Calculations on UFeSr$_2$O$_6$ (P2$_1$/c, no. 14) with r2SCAN+U yield a vibrational entropy (50 K) of 20 J/(mol K), a vibrational entropy (100 K) of 70 J/(mol K), a vibrational entropy (200 K) of 170 J/(mol K), a vibrational entropy (298 K) of 247 J/(mol K), a vibrational entropy (600 K) of 405 J/(mol K) and a vibrational entropy (1000 K) of 529 J/(mol K). With PBEsol+DMFT, we obtain for rock-salt niobium(IV) carbide (NbC) (Fm$\bar{3}$m, no. 225) (+5.4% shear deformation between [110] and [001]) an electronic heat capacity coefficient γ of 1.850 mJ/(mol K²). In experiments on unstrained NbC (Fm-3m), the Sommerfeld coefficient is 2.6 mJ/(mol K²) (low-temperature specific heat). With DFT-PBEsol, we obtain for chalcopyrite AgAlSe2 (I-42d) a mean linear thermal expansion coefficient at 300 K of 3.719 10⁻⁶/K, a mean Grüneisen parameter at 300 K of 0.433, a heat capacity at constant pressure at 300 K of 92.68 J/(mol K) and an entropy at 298.15 K of 151.40 J/(mol K). With PBEsol+DMFT, we obtain for SnVS$_2$Se$_2$ (P$\bar{3}$m1, no. 164) ((0001) plane strained biaxially by +2%) an electronic heat capacity coefficient γ of 35.982 mJ/(mol K²).